Q: What does r²SCAN give for Mn3FeS4 (I-42m, #121)?
A: The volume of the conventional unit cell (16 atoms) is 331.2 Å³ and the volume per atom is 20.70 Å³.